First-principles data

| Formula | Space group | Functional | Volume of the conventional unit cell (Z = 4) [Å³] |
|---|---|---|---|
| Na6CdCl8 | Fm-3m | r²SCAN+rVV10 | 1372 |